Computed values

V6Ni16Si7 (#225) was studied in r2SCAN meta-GGA, where its vibrational entropy (50 K) equals 29 J/(mol K), its vibrational entropy (100 K) equals 168 J/(mol K), its vibrational entropy (200 K) equals 481 J/(mol K), its vibrational entropy (298 K) equals 722 J/(mol K), its vibrational entropy (600 K) equals 1195 J/(mol K) and its vibrational entropy (1000 K) equals 1557 J/(mol K).
Within r2SCAN+rVV10, ZrSn2Se4 (#55) is found to have a vibrational entropy (50 K) of 58.8 J/(mol K), a vibrational entropy (100 K) of 131.6 J/(mol K), a vibrational entropy (200 K) of 235.2 J/(mol K), a vibrational entropy (298 K) of 301.0 J/(mol K), a vibrational entropy (600 K) of 420.7 J/(mol K) and a vibrational entropy (1000 K) of 509.6 J/(mol K).
Sr2YNbO6 (P21/c) was studied in r2SCAN meta-GGA, where its vibrational entropy (50 K) equals 17 J/(mol K), its vibrational entropy (100 K) equals 63 J/(mol K), its vibrational entropy (200 K) equals 157 J/(mol K), its vibrational entropy (298 K) equals 232 J/(mol K), its vibrational entropy (600 K) equals 388 J/(mol K) and its vibrational entropy (1000 K) equals 511 J/(mol K).
MgCo2SbO6 (#146) was studied in r2SCAN+U, where its vibrational entropy (50 K) equals 5 J/(mol K), its vibrational entropy (100 K) equals 27 J/(mol K), its vibrational entropy (200 K) equals 92 J/(mol K), its vibrational entropy (298 K) equals 156 J/(mol K), its vibrational entropy (600 K) equals 302 J/(mol K) and its vibrational entropy (1000 K) equals 422 J/(mol K).